Calculated properties

Crystal & Space group & System & Functional & Remark & Result & observed \\
\hline
Ba2Bi2O7 & Imma & vacancy on the Ba sublattice (VBa), 4c site (0.25, 0.25, 0.25), in equilibrium with the host's decomposition products & r²SCAN with HSE06 band edges & - & E_form at the VBM (q = +2) 0.11 eV; E_form at the VBM (q = +1) 1.27 eV; E_form at the VBM (q = -2) 5.25 eV & - \\
F6Rb3Tl & I4/mmm & - & r²SCAN & - & pressure coefficient of the band gap dE_g/dP -88.3 meV/GPa; calculated volume deformation potential of the band gap aV 1.99 eV; calculated derivative of the smallest direct gap with respect to ln V -1.07 eV; bulk modulus (K) 22.5 GPa & - \\
Al2BaO4 & Ama2 & - & r²SCAN+D4 & - & calculated Eg 4.6 eV & Al2BaO4 (P63): band gap = 5.8 eV (approximate) \\
Bi2InMnO6 & P1 & - & r²SCAN+U & - & stiffness coefficient c44 55.1 GPa; stiffness coefficient c55 46.2 GPa; stiffness coefficient c66 58.5 GPa; stiffness coefficient c14 -20.9 GPa; stiffness coefficient c15 -4.4 GPa; stiffness coefficient c16 13.8 GPa & - \\
Mg5Pt3 & Cmmm & - & LAK & doubtful: it includes the strain energy of another functional's geometry & enthalpy of formation -0.7 eV/atom & - \\
Ac2Cu2O5 & C2/m & - & r²SCAN+U & - & cell volume per atom 15 Å^3/atom & - \\
Al5Bi3O12 & Ia-3d & Sn substitutional on Bi (SnBi), growth conditions giving the lowest defect formation energy & r²SCAN with HSE06 band edges & - & energy of defect formation with the Fermi level at the gap centre 1.91 eV & - \\
BaAg2Ge2 & I4/mmm & (101) surface, ending in Ag over Ge & r²SCAN & - & electron work function 4.6 eV & - \\
AgC2O6Tl & R-3 & - & r²SCAN & - & E_above_hull 0.0 meV atom⁻¹; cohesion energy 4.82 eV/atom; mass per unit volume 5.82 g/cm3; formation enthalpy with spin-orbit coupling -1.082 eV/atom & - \\
BeCu2Se4Sn & I-4 & - & HSE06 + SOC & - & undoped a-axis Seebeck coefficient at 600 K -604 μV K⁻¹; undoped a-axis Seebeck coefficient at 900 K -376 μV K⁻¹; thermopower S (undoped, c direction, 600 K) -447 μV K⁻¹; thermopower S (undoped, c direction, 900 K) -187 μV K⁻¹ & - \\
Zr5Rh6In & Immm & - & r²SCAN & - & (ρλ)_max (worst transport axis) 23.7 ×10⁻¹⁶ Ω m² & - \\
4H-Ag & P63/mmc & uniaxially strained by -1.2% along [11-20] & r²SCAN+D3(BJ) & - & density of states within about 0.2 eV of the Fermi energy 0.261 states/eV per atom; mean Fermi velocity ⟨vF⟩ 14.32 10⁵ m/s; uniaxial stress σ (positive in tension) -1.421 GPa & - \\
Br6KTaTl & P-31c & - & r²SCAN+rVV10 & - & Ta-projected spin moment magnitude from a calculation with spin-orbit coupling 0.60 μB; total spin moment M_spin with spin–orbit coupling (SOC) 0.97 μB per formula unit & - \\
Br6Cs3In & Fm-3m & same cell size and shape as Cs3BiBr6 & HSE06 & - & calculated Eg (direct) 3.810 eV & - \\
Hf2Ir3Mg & P4/mmm & - & r²SCAN & metallic, and in good metals electrons carry most of the heat & bulk-to-shear modulus ratio 2.22; longitudinal elastic wave velocity (vl) 4.20 km s⁻¹; shear sound velocity 2.23 km s⁻¹; average elastic wave velocity vm 2.49 km s⁻¹; Debye temperature θD 290 K; κL,min 0.74 W m⁻¹ K⁻¹ & - \\
Li3Sr2NbP4 & P-3m1 & - & r²SCAN & - & enthalpy of formation -1.0 eV/atom & - \\